DFT results

Q: What does HSE give for Cs2ZnSiS4 in C2?
A: The cell volume is 506.7 Å³ and the number of formula units Z is 2.

Q: What does GGA-PBEsol give for Mn2CoPdNi12 in I4/mmm, tetragonal?
A: The cell volume is 349.1 Å³, the number of formula units Z is 2 and the volume per atom is 10.91 Å³.

Q: What does r²SCAN give for CuNiSe2 in P-1, triclinic?
A: The cell volume is 133.0 Å³ and the number of formula units Z is 2.

Q: What does r2SCAN+rVV10 give for La3Sb2N in Pnma, orthorhombic?
A: The cell volume is 730.8 Å³ and the number of atoms in the cell is 24.

Task: estimate the r2SCAN+rVV10 result for ScMoC2 in P63/mmc, hexagonal.
Answer: cell volume (8 atoms) 88.14 Å³

Q: What does GGA-PBEsol give for Co4NiPd3Si4 in I-42m, tetragonal?
A: The cell volume (Z = 2) is 301.9 Å³ and the volume per atom is 12.58 Å³.

Q: What does SevenNet-0 (machine-learned potential) give for plutonium trichloride (PuCl3) in P63/m, hexagonal?
A: The cell volume (8 atoms) is 204.2 Å³.

Q: What does r2SCAN+D3(BJ) give for Mo3ReS6Te2 in Imm2, orthorhombic?
A: The cell volume is 469.7 Å³ and the number of atoms in the cell is 24.

Task: estimate the r2SCAN+U result for CaV4O8 in C2/m, monoclinic.
Answer: cell volume 329.7 Å³ and number of atoms in the cell 26

Q: What does SevenNet-0 (machine-learned potential) give for TiNbFe4 in F-43m, cubic?
A: The cell volume (24 atoms) is 311.4 Å³.

Task: estimate the r2SCAN+rVV10 result for Fe2RuPdP4 in P63/mmc, hexagonal.
Answer: cell volume (16 atoms) 210.7 Å³

Task: estimate the GGA-PBEsol result for In2AlP3 in Cc, monoclinic.
Answer: cell volume 565.6 Å³, number of formula units Z 4 and volume per atom 23.57 Å³